First-principles data

1. ordered Ga0.5Al0.5As0.5Sb0.5 (space group P-4m2), Si(As), 1-in-8 replacement: HSE calculated widest gap near the Fermi level 0.973 eV, calculated gap between filled and empty levels 0.000 eV
2. Ba3Pb2(BO3)3Cl (space group C2221): r²SCAN gap slope with pressure -29.6 meV/GPa, calculated gap slope with log volume 1.60 eV, calculated least direct gap slope with log volume 1.60 eV, hydrostatic bulk modulus 54.0 GPa